Within r2SCAN+rVV10, amorphous Sn₀.₇₃Ga₀.₁₇In₀.₁O₁.₈₆₅ (remark: a learned potential made the glass; this method failed its lab check; its conductivities tend to be low) is found to have a harmonic (Allen-Feldman) thermal conductivity at 600 K of 0.904 W/mK.
Within r2SCAN+rVV10, amorphous Se₄₉Ge₂₅Ga₂₀As₆ (remark: a learned potential made the glass; this method failed its lab check; its conductivities tend to be low) is found to have a harmonic (Allen-Feldman) thermal conductivity at 100 K of 0.191 W/mK, a harmonic (Allen-Feldman) thermal conductivity at 150 K of 0.208 W/mK, a harmonic (Allen-Feldman) thermal conductivity at 200 K of 0.216 W/mK, a harmonic (Allen-Feldman) thermal conductivity at 250 K of 0.220 W/mK, a harmonic (Allen-Feldman) thermal conductivity at 400 K of 0.224 W/mK and a harmonic (Allen-Feldman) thermal conductivity at 500 K of 0.225 W/mK.
Within r2SCAN+rVV10, amorphous Si35Te65 (remark: a learned potential made the glass; this method failed its lab check; its conductivities tend to be low) is found to have a harmonic (Allen-Feldman) thermal conductivity at 100 K of 0.108 W/mK, a harmonic (Allen-Feldman) thermal conductivity at 150 K of 0.114 W/mK, a harmonic (Allen-Feldman) thermal conductivity at 200 K of 0.118 W/mK, a harmonic (Allen-Feldman) thermal conductivity at 250 K of 0.120 W/mK, a harmonic (Allen-Feldman) thermal conductivity at 400 K of 0.123 W/mK and a harmonic (Allen-Feldman) thermal conductivity at 500 K of 0.124 W/mK.
Within r2SCAN+rVV10, amorphous Zn38Ga35In27 oxide (remark: a learned potential made the glass; this method failed its lab check; its conductivities tend to be low) is found to have a harmonic (Allen-Feldman) thermal conductivity at 600 K of 0.864 W/mK.
Within r2SCAN+rVV10, amorphous HfO₂-TeO₂ (30 mol% TeO₂, balance HfO₂) (remark: a learned potential made the glass; this method failed its lab check; its conductivities tend to be low) is found to have a harmonic (Allen-Feldman) thermal conductivity at 100 K of 0.356 W/mK, a harmonic (Allen-Feldman) thermal conductivity at 150 K of 0.482 W/mK, a harmonic (Allen-Feldman) thermal conductivity at 200 K of 0.578 W/mK, a harmonic (Allen-Feldman) thermal conductivity at 250 K of 0.648 W/mK, a harmonic (Allen-Feldman) thermal conductivity at 400 K of 0.763 W/mK and a harmonic (Allen-Feldman) thermal conductivity at 500 K of 0.799 W/mK.
Within r2SCAN+rVV10, amorphous HfO₂-Al₂O₃-ZrO₂-TiO₂ (molar ratio 64.8:9.9:19.8:5.5) (remark: a learned potential made the glass; this method failed its lab check; its conductivities tend to be low) is found to have a harmonic (Allen-Feldman) thermal conductivity at 100 K of 0.400 W/mK, a harmonic (Allen-Feldman) thermal conductivity at 150 K of 0.573 W/mK, a harmonic (Allen-Feldman) thermal conductivity at 200 K of 0.707 W/mK, a harmonic (Allen-Feldman) thermal conductivity at 250 K of 0.807 W/mK, a harmonic (Allen-Feldman) thermal conductivity at 400 K of 0.972 W/mK and a harmonic (Allen-Feldman) thermal conductivity at 500 K of 1.02 W/mK.
amorphous Te₇₇Ga₂₃ was studied in r2SCAN+rVV10 (remark: a learned potential made the glass; this method failed its lab check; its conductivities tend to be low), where its harmonic (Allen-Feldman) thermal conductivity at 600 K equals 0.122 W/mK.
amorphous SiO₂-Al₂O₃ (molar ratio 81.7:18.3) was studied in r2SCAN+rVV10 (remark: a learned potential made the glass; the cells have voids; this method failed its lab check; its conductivities tend to be low), where its harmonic (Allen-Feldman) thermal conductivity at 100 K equals 0.443 W/mK, its harmonic (Allen-Feldman) thermal conductivity at 150 K equals 0.627 W/mK, its harmonic (Allen-Feldman) thermal conductivity at 200 K equals 0.757 W/mK, its harmonic (Allen-Feldman) thermal conductivity at 250 K equals 0.852 W/mK, its harmonic (Allen-Feldman) thermal conductivity at 400 K equals 1.02 W/mK and its harmonic (Allen-Feldman) thermal conductivity at 500 K equals 1.08 W/mK.
Within r2SCAN+rVV10, amorphous Si₀.₅₉N₀.₃₆H₀.₀₅ (ρ = 2.569 g/cm³) (remark: a learned potential made the glass; this method failed its lab check; its conductivities tend to be low) is found to have a harmonic (Allen-Feldman) thermal conductivity at 100 K of 0.435 W/mK, a harmonic (Allen-Feldman) thermal conductivity at 150 K of 0.633 W/mK, a harmonic (Allen-Feldman) thermal conductivity at 200 K of 0.764 W/mK, a harmonic (Allen-Feldman) thermal conductivity at 250 K of 0.850 W/mK, a harmonic (Allen-Feldman) thermal conductivity at 400 K of 0.982 W/mK and a harmonic (Allen-Feldman) thermal conductivity at 500 K of 1.02 W/mK.
Within r2SCAN+rVV10, amorphous Te₅₀Ga₃₀Ge₁₄As₆ (remark: a learned potential made the glass; this method failed its lab check; its conductivities tend to be low) is found to have a harmonic (Allen-Feldman) thermal conductivity at 100 K of 0.151 W/mK, a harmonic (Allen-Feldman) thermal conductivity at 150 K of 0.159 W/mK, a harmonic (Allen-Feldman) thermal conductivity at 200 K of 0.163 W/mK, a harmonic (Allen-Feldman) thermal conductivity at 250 K of 0.164 W/mK, a harmonic (Allen-Feldman) thermal conductivity at 400 K of 0.166 W/mK and a harmonic (Allen-Feldman) thermal conductivity at 500 K of 0.167 W/mK.
Within r2SCAN+rVV10, amorphous Al₂O₃-ZrO₂-Nb₂O₅ (molar ratio 52.8:42.5:4.7) (remark: a learned potential made the glass; this method failed its lab check; its conductivities tend to be low) is found to have a harmonic (Allen-Feldman) thermal conductivity at 100 K of 0.482 W/mK, a harmonic (Allen-Feldman) thermal conductivity at 150 K of 0.735 W/mK, a harmonic (Allen-Feldman) thermal conductivity at 200 K of 0.929 W/mK, a harmonic (Allen-Feldman) thermal conductivity at 250 K of 1.07 W/mK, a harmonic (Allen-Feldman) thermal conductivity at 400 K of 1.31 W/mK and a harmonic (Allen-Feldman) thermal conductivity at 500 K of 1.39 W/mK.
amorphous In₂O₃-Ga₂O₃-Al₂O₃-ZnO (molar ratio 40.2:34.6:12.1:13.1) was studied in r2SCAN+rVV10 (remark: a learned potential made the glass; this method failed its lab check; its conductivities tend to be low), where its harmonic (Allen-Feldman) thermal conductivity at 600 K equals 0.889 W/mK.
amorphous HfO₂-TiO₂-La₂O₃ (molar ratio 68.9:21.9:9.3) was studied in r2SCAN+rVV10 (remark: a learned potential made the glass; this method failed its lab check; its conductivities tend to be low), where its harmonic (Allen-Feldman) thermal conductivity at 600 K equals 0.939 W/mK.
Within r2SCAN+rVV10, amorphous SiO₁.₅N₀.₃₃ (remark: a learned potential made the glass; this method failed its lab check; its conductivities tend to be low) is found to have a harmonic (Allen-Feldman) thermal conductivity at 600 K of 1.23 W/mK.
amorphous SiO₂-doped TiO₂ (12 mol% SiO₂) was studied in r2SCAN+rVV10 (remark: a learned potential made the glass; this method failed its lab check; its conductivities tend to be low), where its harmonic (Allen-Feldman) thermal conductivity at 100 K equals 0.517 W/mK, its harmonic (Allen-Feldman) thermal conductivity at 150 K equals 0.760 W/mK, its harmonic (Allen-Feldman) thermal conductivity at 200 K equals 0.937 W/mK, its harmonic (Allen-Feldman) thermal conductivity at 250 K equals 1.06 W/mK, its harmonic (Allen-Feldman) thermal conductivity at 400 K equals 1.28 W/mK and its harmonic (Allen-Feldman) thermal conductivity at 500 K equals 1.34 W/mK.
amorphous SiO₂-GeO₂-SrO (molar ratio 51:25:24) was studied in r2SCAN+rVV10 (remark: a learned potential made the glass; this method failed its lab check; its conductivities tend to be low), where its harmonic (Allen-Feldman) thermal conductivity at 600 K equals 0.719 W/mK.